First-principles data

r2SCAN+rVV10 predicts that Br2Cl2Te [P2/c, monoclinic] has a density ρ of 3.73 g/cm³ and an atomization energy per atom of 2.21 eV atom⁻¹. r2SCAN meta-GGA gives lanarkite (O5Pb2S) a density ρ of 6.95 g/cm³, an energy relative to competing phases of -13 meV/atom and an atomization energy per atom of 4.37 eV atom⁻¹. In experiments on it, the density is 6.92 g/cm³ (298 K). r2SCAN meta-GGA gives SrSnN2 [R-3m] a density ρ of 6.74 g/cm³ and an atomization energy per atom of 4.07 eV atom⁻¹. r2SCAN meta-GGA gives CoF6Ni [R-3, rhombohedral] a density ρ of 4.45 g/cm³ and an atomization energy per atom of 3.88 eV atom⁻¹.